First-principles data

Ni2WV (space group P-1, triclinic)
functional: r2SCAN meta-GGA
E_f: -0.1 eV/atom